PET-MAD-S 1.6 (machine-learned potential) run on rhombohedral Sr2PBr (space group R-3m, no. 166) (remark: without LO-TO splitting) finished: ω_max(Γ) = 234 cm^-1
DFT (PBE) run on InAl2As2Sb (space group I-4m2) finished: CBM effective mass = 0.05 mₑ
PBE0+D3(BJ)-ATM run on rhombohedral AuNa3I4 (space group R-3m, no. 166) finished: theoretical Eg (direct) = 3.174 eV
DFT (PBEsol) run on hexagonal BeTaB (space group P-6m2, no. 187) finished: volumetric mass density = 11.38 g cm⁻³, DOS at EF = 0.06 per eV per atom